{"formula": "GePt₂SiTi₂", "sg": "P-4m2, No. 115", "xc": "PET-OMAD-S (machine-learned potential)", "lowest zone-centre optic mode frequency (negative when imaginary) [cm^-1]": 104.9}
{"formula": "defect chalcopyrite cadmium thiogallate", "xc": "DFT-PBEsol", "lowest zone-centre optic mode frequency (negative when imaginary) [cm^-1]": 81.34, "average κL at room temperature [W/mK]": 7.251, "κL perpendicular to c at room temperature [W/mK]": 6.871, "c-axis component of the lattice thermal conductivity tensor at room temperature [W/mK]": 8.010, "Tr(κL)/3 at room temperature with zero isotopic mass variance [W/mK]": 7.434}
{"formula": "L12 Cu₃Pt", "case": "-0.75% biaxial strain in the (111) plane", "xc": "DFT-PBEsol", "lowest zone-centre optic mode frequency (negative when imaginary) [cm^-1]": 143.8}
{"formula": "calcium cyanamide", "sg": "R-3m, No. 166", "xc": "PET-MAD-S 1.6 (machine-learned potential)", "lowest zone-centre optic mode frequency (negative when imaginary) [cm^-1]": 253.4}
{"formula": "corundum-type rhodium(III) oxide", "xc": "DFT-PBE", "lowest zone-centre optic mode frequency (negative when imaginary) [cm^-1]": 187.2}
{"formula": "Ga2AlNAs2", "sg": "P3m1", "xc": "MACE-MPA-0 (machine-learned potential)", "lowest zone-centre optic mode frequency (negative when imaginary) [cm^-1]": 58.50}
{"formula": "AgLiMgSn", "sg": "F-43m, No. 216", "xc": "PET-OMAD-S (machine-learned potential)", "lowest zone-centre optic mode frequency (negative when imaginary) [cm^-1]": 111.9}
{"formula": "purple plague (AuAl2)", "sg": "Fm-3m", "case": "+1.6% biaxial strain in the (110) plane, other dimensions held", "xc": "EAM (force field)", "lowest zone-centre optic mode frequency (negative when imaginary) [cm^-1]": 151.2}
{"formula": "AlWC2", "sg": "P-6m2", "xc": "PET-OMat-S (machine-learned potential)", "lowest zone-centre optic mode frequency (negative when imaginary) [cm^-1]": 204.6}
{"formula": "LT-GePtTi", "xc": "DFT-PBEsol", "lowest zone-centre optic mode frequency (negative when imaginary) [cm^-1]": 198.2, "average κL at room temperature [W/mK]": 27.39, "Tr(κL)/3 at room temperature with zero isotopic mass variance [W/mK]": 28.22}
{"formula": "CTaTi", "sg": "P3m1, No. 156", "xc": "DFT-PBEsol", "lowest zone-centre optic mode frequency (negative when imaginary) [cm^-1]": 168.9}
{"formula": "CN₂Ti₂V", "sg": "I4mm, No. 107", "xc": "DFT-PBEsol", "lowest zone-centre optic mode frequency (negative when imaginary) [cm^-1]": 214.6}